Within Boltzmann equation in r2SCAN+rVV10, with Pb's mass set to 118.7, CdZnPb2As4 in I-4, No. 82 (temperature: 300, mass of: Pb, mass: 118.7) (remark: without scattering by electrons; metallic, and in good metals electrons carry most of the heat; the lattice part leaves out scattering by electrons, so may be too high) is found to have a κ_L along b at room temperature (r2SCAN, phonon BTE, modified mass for one element) of 7.84 W/m-K and a c-axis lattice thermal conductivity at room temperature from the Boltzmann transport equation in r2SCAN with the atomic mass of one element altered of 7.51 W/m-K.